DFT results

pyroxene-type iron metagermanate, for T = 300 K by r²SCAN+U -> frequency at 50% cumulative lattice thermal conductivity 64 1/cm, frequency at 90% cumulative lattice thermal conductivity 184 1/cm
MgCrBO₄ [Pnma, no. 62], for T = 300 K by r²SCAN+U -> frequency at 50% cumulative lattice thermal conductivity 115 1/cm, frequency at 90% cumulative lattice thermal conductivity 234 1/cm
Ga2TeS2 [Cc], at 600 K by r²SCAN+rVV10 -> frequency at 50% cumulative lattice thermal conductivity 31 1/cm, frequency at 90% cumulative lattice thermal conductivity 65 1/cm
SrZn2N2 [P-3m1], at 600 K by r²SCAN -> frequency at 50% cumulative lattice thermal conductivity 85 1/cm, frequency at 90% cumulative lattice thermal conductivity 178 1/cm
MgBeS2 [Cm], at 600 K by r²SCAN -> frequency at 50% cumulative lattice thermal conductivity 89 1/cm, frequency at 90% cumulative lattice thermal conductivity 223 1/cm
Al₂GeSe [I4̄2d, no. 122], for T = 300 K by r²SCAN -> frequency at 50% cumulative lattice thermal conductivity 49 1/cm, frequency at 90% cumulative lattice thermal conductivity 115 1/cm
AlB2-type TiB2 [P6/mmm], at 300 K by r²SCAN -> frequency at 50% cumulative lattice thermal conductivity 151 1/cm, frequency at 90% cumulative lattice thermal conductivity 292 1/cm
Ba₂MnTeSe₂ [Pnma, no. 62], for T = 300 K by r²SCAN+rVV10 -> frequency at 50% cumulative lattice thermal conductivity 35 1/cm, frequency at 90% cumulative lattice thermal conductivity 81 1/cm
Ba2Sb2O7 [Imma], at 600 K by r²SCAN -> frequency at 50% cumulative lattice thermal conductivity 72 1/cm, frequency at 90% cumulative lattice thermal conductivity 328 1/cm
MgIn2TiO6 [R3], at 600 K by r²SCAN -> frequency at 50% cumulative lattice thermal conductivity 66 1/cm, frequency at 90% cumulative lattice thermal conductivity 125 1/cm
Mn₂AlCr₃S₈ [R3̄m, no. 166], for T = 600 K by r²SCAN -> frequency at 50% cumulative lattice thermal conductivity 62 1/cm, frequency at 90% cumulative lattice thermal conductivity 163 1/cm
Sr₂CaSe₃ [Immm, no. 71], for T = 300 K by r²SCAN+rVV10 -> frequency at 50% cumulative lattice thermal conductivity 67 1/cm, frequency at 90% cumulative lattice thermal conductivity 120 1/cm